| compound | symmetry | case | functional | remark | result |
|---|---|---|---|---|---|
| tetragonal ZrRu5Ga4 | P4/mmm, #123 | - | DFT-r2SCAN | - | 4d orbital population per Zr atom (occupied states) 2.9; barycentre of the filled part of the Zr 4d band referenced to the Fermi energy -2.71 eV; 4d orbital population per Ru atom (occupied states) 7.4; barycentre of the filled part of the Ru 4d band referenced to the Fermi energy -2.09 eV; 4s orbital population per Ga atom (occupied states) 1.0; barycentre of the filled part of the Ga 4s band referenced to the Fermi energy -7.35 eV |
| tetragonal CaRhPtGa2 | I-4m2, #119 | - | DFT-r2SCAN | - | density of states at the Fermi level 0.37 per eV per atom |
| SrCaCuF6 | P-31c | - | r2SCAN shifted to the HSE06 gap | - | long-wavelength refractive index 1.41; high-frequency dielectric constant ε∞ 2.00; refractive index at 589 nm 1.42; long-wavelength refractive-index anisotropy 0.026; birefringence Δn at 589 nm 0.026; νd 99 |
| wurtzite AlN | - | Ga-on-Al substitution complexed with a C-on-N substitution | DFT-HSE06 | C_N–Ga_Al(+5) may not be converged | transition level ε(+5/+1) measured from the VBM 0.40 eV; transition level ε(+5/+1) measured down from the CBM 5.20 eV |
| MoSi2 (001) (I4/mmm) with a NiSb2 (101) (Pnnm) overlayer | - | - | r2SCAN+rVV10 | - | interfacial work of separation 1.89 J m-2; shortest interatomic distance across the interface 2.34 Å; contact potential difference Φ(NiSb2) − Φ(MoSi2) 0.12 eV |
| TiHTeI | R3m | - | r2SCAN+rVV10 | - | convex hull distance ΔE_hull 34 meV atom⁻¹; atomisation energy per atom 3.47 eV atom⁻¹; theoretical density 6.06 g/cm3; E_form (SOC) -0.659 eV atom⁻¹ |
| tetragonal ScCo4Ge6 | I-42m, #121 | - | DFT-r2SCAN | - | ħω_p (intraband, unscreened) 2.80 eV; lowest of the three principal unscreened plasma energies 2.03 eV; lowest plasmon energy ħω_pl 18.73 eV; solar absorptivity of the opaque material 52 %; visible light transmission (VLT) through a 10 nm film 19 %; width of the hyperbolic region 0.00 eV |
| monoclinic PtGa2O5 | C2/m, #12 | - | DFT-HSE06 | - | calculated minimum direct band gap 3.69 eV |
| rhombohedral Y3Ag3SnS8 | R-3m, #166 | - | r2SCAN with spin–orbit coupling | The undoped crystal's own electrons and holes change the coefficient by 10 μV/K or more up to 10¹⁹ per cm³ at 600 K and up to 10²⁰ at 900 K, and the second set's often at heavier doping and lower temperature too. Those values, of which some even have their sign reversed, hang on the gap, and on giving electrons and holes the same relaxation time. r2SCAN usually makes a gap too narrow. HSE06 gives these bands a gap of 1.05 eV | conductivity-to-relaxation-time ratio (undoped, a direction, 300 K) 0.00072 ×10¹⁸ per Ω m s; conductivity-to-relaxation-time ratio (undoped, a direction, 600 K) 0.15 ×10¹⁸ per Ω m s; conductivity-to-relaxation-time ratio (undoped, a direction, 900 K) 1.1 ×10¹⁸ per Ω m s; intrinsic electrical conductivity in the c direction divided by the relaxation time at 300 K 0.00035 ×10¹⁸ per Ω m s; intrinsic electrical conductivity in the c direction divided by the relaxation time at 600 K 0.066 ×10¹⁸ per Ω m s; intrinsic electrical conductivity in the c direction divided by the relaxation time at 900 K 0.45 ×10¹⁸ per Ω m s |
| monoclinic K4As2O7 | C2/c, #15 | - | DFT-r2SCAN | - | V/N 18.3 Å3/atom |
| monoclinic Na3ScNp2Se6 | C2/m, #12 | - | DFT-HSE06 | - | calculated E_gap 1.35 eV |
| monoclinic Sr3CaTi4O12 (20-3) surface | C2, #5 | - | DFT-r2SCAN | - | surface energy per unit area 1.10 J m-2 |